Computed values

Q: What does DFT-r2SCAN give for the (110) Ba2Sc2O5 surface [Pbam, no. 55] (O termination above BaSc)?
A: The outer atoms move out from slab middle (O) is 0.03 Å.

Q: What does DFT-r2SCAN give for the (101) ZrTa2N surface [P4/nmm, no. 129] (Zr termination above Ta)?
A: The outer atoms move out from slab middle (Zr) is -0.25 Å.

Task: estimate the r²SCAN+rVV10 result for the (10-10) surface of NH4In(HPO3)2 [P63mc] (ending in O over HP (out of NH2InP), 2 O, 2 H, NHIn (out of NH2InP), O, 2 O, H and H2P2).
Answer: outer atoms move out from slab middle (O) -1.13 Å

Q: What does DFT-r2SCAN give for the (10-10) DyCuPb surface [P63mc, no. 186] (CuPb termination above 2 Dy)?
A: The outer atoms move out from slab middle (Cu) is -0.17 Å and the outer atoms move out from slab middle (Pb) is 0.18 Å.

Q: What does DFT-r2SCAN give for the (001) Zn2GeAs4 surface [Pnma, no. 62] (2 As termination above 2 Zn)?
A: The outer atoms move out from slab middle (As) is 0.20 Å.

Task: estimate the DFT-r2SCAN result for the (103) Ti2Ag surface [I4/mmm, no. 139] (Ti2Ag termination above Ti2Ag).
Answer: outer atoms move out from slab middle (Ti) -0.05 Å and outer atoms move out from slab middle (Ag) -0.03 Å

Task: estimate the DFT-r2SCAN result for the (10-10) K3Ta3O6(BO3)2 surface [P-62m, no. 189] (half a layer of O termination above K).
Answer: outer atoms move out from slab middle (O) -0.07 Å

Q: What does DFT-r2SCAN give for the (100) ScZrN2 surface [P4/mmm, no. 123] (half a layer of ZrN termination above ScN)?
A: The outer atoms move out from slab middle (Zr) is -0.24 Å and the outer atoms move out from slab middle (N) is -0.13 Å.